First-principles data

At the r2SCAN level, Ba₂BiF₈ (Imm2, orthorhombic) shows an absolute value of eQV_zz/h at the bismuth nucleus of 155 MHz and a maximum bismuth nuclear quadrupole resonance (NQR) frequency of 24.9 MHz.

According to r2SCAN, hexagonal YInO₃ (P6₃cm, hexagonal) has an effective mass of holes in the a–b plane of 3.8 m₀ and a c-axis hole mass m_h,c of 1.5 m₀.

At the r2SCAN level, Mg₃RhIr₂Ga₃ (P6̄2m, hexagonal) shows a DOS at the Fermi level of 0.37 per eV per atom.

According to TASK, Bi₂Se₃ (P31c, trigonal) (+1% equibiaxial strain in (101̄0)) has a computed energy gap of 1.65 eV. Measurements on unstrained Bi2Se3 (tetradymite, R-3m) find a band gap of 0.27 eV (298 K).

According to r2SCAN, the 3d core orbital of germanium in Ag₆GeO₄(SO₄) (I4₁/amd, tetragonal) (reference: germanium, in space group 227) has a core-electron binding energy (CEBE) measured from the Fermi level of 29.41 eV, a chemical shift of the core level of 0.05 eV, an initial-state contribution to the binding energy shift of -0.45 eV and a core-level shift due to final-state effects of 0.50 eV.

According to r2SCAN+rVV10, C12H17AlK4O18 (P-1) has an energy separation between the two highest valence bands of 0.03 eV.

According to r2SCAN+U, Mg₂Mn₃O₈ (R3m, rhombohedral) has a T_ord (mean field) of 126 K and a Weiss constant θ of 125 K.

According to HSEsol, NpSe₃ (P2₁/m, monoclinic) has a net spin moment of 0.75 μB/atom.

According to r2SCAN, the (112̄1) epsilon-W₂C surface (a half-occupied layer of C termination above 3 W) has a vacuum work function of 4.72 eV. When W2C (phase not stated) is measured, the work function is 4.58 eV (thermionic emission).

At the PET-OMAD-S (machine-learned potential) level, MoP₂ (Cmc2₁, orthorhombic) (-1.5% strain applied along the [100] axis) shows an energy difference ΔE with respect to the unstrained lattice of 1.999 meV atom⁻¹ and a uniaxial stress (tension positive) of -2.952 GPa.

At the PBEsol level, the V_{Ga}× defect in Pt₆AuGa (P4/mmm, tetragonal) (32-site supercell, all Δμ = 0 relative to the elemental phases) shows a formation enthalpy of 2.59 eV.

According to r2SCAN, Cs₇O (P6̄m2, hexagonal) has a Cs 5p PDOS per atom integrated over occupied states of 6.0, an occupied Cs 5p band centre relative to E_F of -10.97 eV, an O 2p PDOS per atom integrated over occupied states of 5.4 and an occupied O 2p band centre relative to E_F of -2.02 eV.

According to r2SCAN, Sc₈SiAs₃Te₄ (R3̄m, rhombohedral) has a ΔH_f of -1.41 eV/atom.

According to r2SCAN+U+rVV10 shifted to the HSE06 gap, VF4 (C2/m) has a long-wavelength limit of the optical refractive index n_∞ of 1.67, an optical permittivity ε_opt of 2.79, a real refractive index (589 nm) of 1.70, an optical anisotropy Δn in the long-wavelength limit of 0.363, a double refraction for 589 nm light of 0.392 and a V_d of 37.

According to r2SCAN+rVV10, Cu₂AlGeTe₄ (I4̄2m, tetragonal) has a DOS at the Fermi level of 0.33 per eV per atom.

According to r2SCAN with HSE06 band edges, the N_{As} defect in Ti₂RhIrAs₂ (Pm, monoclinic) (Wyckoff 1b, (x, y, z) = (0.12, 0.5, 0.88)) has an E_ZPL (hole capture, initial charge -1) of 0.93 eV, a relaxation energy E_rel (hole capture, initial charge -1) of 0.43 eV, an average phonon energy for hole capture in charge state -1 of 15 meV, a Huang–Rhys factor (lower bound) for hole capture in the -1 charge state of 28.4, a classical barrier ΔE_b for non-radiative hole capture in the -1 charge state of 0.14 eV and a peak emission energy E_em for hole capture at charge -1 (if radiative) of 0.50 eV.

At the r2SCAN with HSE06 band edges level, the V_{F} defect in PtF₄ (Fdd2, orthorhombic) (Wyckoff 16b, (x, y, z) = (0.12, 0.09, 0.78)) (remark: further charges may be stable) shows an E_ZPL (hole capture, initial charge -1) of 2.81 eV, a relaxation energy E_rel (hole capture, initial charge -1) of 0.42 eV, an average phonon energy for hole capture in charge state -1 of 34 meV, a Huang–Rhys factor (lower bound) for hole capture in the -1 charge state of 12.3, a classical barrier ΔE_b for non-radiative hole capture in the -1 charge state of 3.36 eV and a peak emission energy E_em for hole capture at charge -1 (if radiative) of 2.39 eV.

According to r2SCAN, CaY3 (P63/mmc) has a V/N of 35.0 Å³/atom.

According to r2SCAN+rVV10, P4/nmm AgLaOS(001) on Fd-3m ZnGa2O4(100) has a minimum interfacial distance of 2.28 Å and an interface dipole potential step ΔV of -0.576 eV.

According to r2SCAN+rVV10, wurtzite-stannite Ag₂HgSnSe₄ has a density of states at the Fermi level with spin-orbit coupling of 0.002 per eV per atom.

At the r2SCAN level, Na₂ZnRh₂O₆ (C2/m, monoclinic) shows a net magnetization of 0.18 T.

According to r2SCAN+rVV10 and r2SCAN, ZnIn₂Te₂Se₂ (C2, monoclinic) has an elastic constant C11 of 83.0 GPa, an elastic constant C12 of 28.5 GPa, an elastic constant C13 of 11.5 GPa, an elastic constant C22 of 46.5 GPa, an elastic constant C23 of 24.7 GPa and an elastic constant C33 of 56.5 GPa.

According to r2SCAN with HSE06 band edges, the Pᵢ defect in B₂AsP (P4̄m2, tetragonal) has a spectral width of the emission at T = 300 K (h⁺ capture, initial q = -1) of 0.31 eV.

According to AMSET without the carriers' screening of phonons (r2SCAN's bands fitted to HSE06's, with spin-orbit coupling), Sr₂CdSb₂ (Cmc2₁, orthorhombic) (temperature: 600, bands: hse06, carriers: holes, doping: 19) has a p-type carrier mobility at 600 K computed with AMSET of 32 cm²/(V s), a hole mobility μ_h at 600 K along the second-highest-mobility axis (AMSET) of 31 cm²/(V s), a fraction of hole scattering due to polar phonons in the pure crystal at 600 K of 96 %, a polar optical phonon scattering rate of holes in the pure crystal at 600 K of 113.5 per ps, a hole drift mobility μ computed using AMSET at a carrier density of 10¹⁹ cm⁻³ and 600 K of 30 cm²/(V s) and an AMSET electrical conductivity at 600 K for a hole concentration of 10¹⁹ cm⁻³ of 47 S/cm.